[PBEsol] La3InC (Pm-3m): volume of the conventional unit cell = 137.9 Å³, number of atoms in the cell = 5